Simulation summary

compound	symmetry	system	theory	remark	result
trigonal Li₃YAs₂	#164	-	PET-OMat-S (machine-learned potential)	-	V/N 17.6 A^3/atom
monoclinic MgPd₃B	#8	-	r2SCAN meta-GGA	-	bare intraband plasma frequency ħω_p 3.73 eV; minimum Drude plasma frequency over polarization directions 3.20 eV; ħω of the lowest plasmon 14.87 eV; quasi-static Q_LSPR (−ε1/ε2) at 633 nm 0.21; fraction of incident sunlight absorbed by an opaque specimen 42 %; daylight transmission at 10 nm thickness 32 %
amorphous Sb31Ge20S49	-	-	r²SCAN with HSE06's shift	a learned potential made the glass; this method failed a lab check: Tauc gap, between like materials	calculated Eg (Tauc) 1.063 eV
PbCl2-type CaF₂	-	V_{F}⁰ defect, Wyckoff 4c, x = 0.48, y = 0.25, z = 0.84, fluorine-rich	r2SCAN meta-GGA	-	formation energy before geometry optimization 7.03 eV; change in net magnetic moment 1 μB